DFT results

Crystal, Symmetry, Method, Result
NiCu2K2F6, No. 12, r²SCAN+U, total magnetic moment per formula unit 0.00 μ_B
chalcopyrite CuBTe2, -, r²SCAN+rVV10, total magnetic moment per formula unit 0.00 μB